DFT results

r2SCAN+rVV10 predicts that tetragonal CaAu4Zn2 in I4/mmm has a mass per unit volume of 12.67 g/cm3, an energy above the lowest-energy combination of other phases of -9 meV per atom, an atomization energy per atom of 3.46 eV per atom and an electronic density of states at the Fermi level N(EF) of 0.29 per eV per atom.